Q: What does r²SCAN+rVV10 give for cubic Ba4As3 in I-43d?
A: The hull distance is 42 meV atom⁻¹, the cohesion energy is 3.91 eV atom⁻¹, the electronic density of states at the Fermi level N(EF) is 1.16 per eV per atom, the unrenormalised electronic heat capacity coefficient is 19.18 mJ/(mol K²) and the density is 5.28 g/cc.

Q: What does r²SCAN give for orthorhombic Zn5Ga3 in Cmmm?
A: The hull distance is 79 meV atom⁻¹, the cohesion energy is 1.91 eV atom⁻¹, the electronic density of states at the Fermi level N(EF) is 0.28 per eV per atom, the unrenormalised electronic heat capacity coefficient is 5.20 mJ/(mol K²) and the density is 7.22 g/cc.

Q: What does r²SCAN give for TiCuAl2 in P4/mmm?
A: The lowest zone-centre optic mode frequency (negative when imaginary) is 171.6 cm⁻¹, the isotropically averaged linear thermal expansion coefficient (TEC) at 300 K is 11.11 10⁻⁶/K, the Grüneisen parameter at 300 K is 1.632, the constant-pressure heat capacity (Cp) at 300 K is 91.44 J/(mol K) and the entropy at 298.15 K is 101.44 J/(mol K).

Q: What does r²SCAN give for orthorhombic Sc2ZrNiCu2Ga3 in Amm2?
A: The hull distance is 32 meV atom⁻¹, the cohesion energy is 4.43 eV atom⁻¹, the electronic density of states at the Fermi level N(EF) is 0.44 per eV per atom, the unrenormalised electronic heat capacity coefficient is 9.45 mJ/(mol K²) and the density is 6.69 g/cc.

Task: estimate the PBEsol+DMFT result for tetragonal Pd2PtNi9 in P4/mmm.
Answer: electronic specific-heat coefficient γ 194.3 mJ/(mol K²)

Task: estimate the r²SCAN+U result for Ba10MnRu4O20 in I4/mmm.
Answer: vibrational contribution to the entropy at 50 K 74 J/(mol K), vibrational contribution to the entropy at 100 K 256 J/(mol K), vibrational contribution to the entropy at 200 K 616 J/(mol K), vibrational contribution to the entropy at 298 K 896 J/(mol K), vibrational contribution to the entropy at 600 K 1456 J/(mol K) and vibrational contribution to the entropy at 1000 K 1890 J/(mol K)

Task: estimate the PBEsol+DMFT result for tetragonal NbZnNO in P4/nmm.
Answer: electronic specific-heat coefficient γ 0.516 mJ/(mol K²)

Q: What does r²SCAN+rVV10 give for BaGeSe2 in Pmc21?
A: The Cv(50 K) is 46.4 J/(mol K), the Cv(100 K) is 77.6 J/(mol K), the Cv(200 K) is 92.8 J/(mol K), the Cv(298 K) is 96.4 J/(mol K), the Cv(600 K) is 98.8 J/(mol K) and the Cv(1000 K) is 99.6 J/(mol K).

Task: estimate the PBEsol+DMFT result for trigonal Nb2Co8NiAl in P3m1.
Answer: electronic specific-heat coefficient γ 74.64 mJ/(mol K²)

Task: estimate the r²SCAN result for CmCuZnP2 in P3m1.
Answer: hull distance 0.0 meV atom⁻¹, cohesion energy 4.03 eV atom⁻¹, electronic density of states at the Fermi level N(EF) 0.04 per eV per atom, unrenormalised electronic heat capacity coefficient 0.11 ×10⁻⁴ k_B/K per atom, density 8.02 g/cc and total magnetic moment 7 μB per formula unit

Q: What does r²SCAN+U, quasi-harmonic to first order, at constant pressure, with the electrons' part, if any give for orthorhombic Sr10Fe10O29 in Pmmm?
A: The r2SCAN+U isobaric heat capacity at 300 K is 1063 J/(mol K).

Q: What does r²SCAN give for Sr3Pd7Au2 in R-3m?
A: The hull distance is 0.0 meV atom⁻¹, the cohesion energy is 4.02 eV atom⁻¹, the electronic density of states at the Fermi level N(EF) is 0.43 per eV per atom, the unrenormalised electronic heat capacity coefficient is 12.1 mJ/(mol K²), the density is 9.75 g/cc and the heat of formation with spin-orbit effects included is -0.607 eV atom⁻¹.